ScMoO3 in R3c / r2SCAN+U / largest altermagnetic splitting: 0.20 eV / mean altermagnetic splitting: 0.037 eV / lead of the best altermagnetic order over the best other: 10.7 meV per magnetic atom